Simulation summary

Compound	Space group	Case	Method	Result
AgInTeS	Cc	holes	HSE06+SOC	Seebeck coefficient at 900 K and a carrier concentration of 1e+18 cm⁻³ 662 μV K⁻¹; Seebeck coefficient at 900 K and a carrier concentration of 1e+19 cm⁻³ 473 μV K⁻¹; Seebeck coefficient at 900 K and a carrier concentration of 1e+20 cm⁻³ 287 μV K⁻¹; Seebeck coefficient at 900 K and a carrier concentration of 1e+21 cm⁻³ 134 μV K⁻¹
V8Cr	I4/mmm	-	DFT (PBEsol)	lowest Γ-point phonon frequency excluding acoustic modes (imaginary reported as negative) 161.0 cm^-1
CoNi3Mn2	P3m1	-	DFT-LDA	net spin moment 0.57 μ_B/atom
BaMg5Bi4	P-3m1	(0001) surface, ending in half a plane of Mg over Bi, from the bulk band edges	r²SCAN+rVV10	E_vac − E_CBM 3.55 eV